DFT results

| Compound | Symmetry | Theory | Inversion energy by HSE06 (negative if inverted) [eV] |
|---|---|---|---|
| K3NaSr4Bi4 intermetallic | P-3m1 | HSE06 with spin-orbit coupling | -0.21 |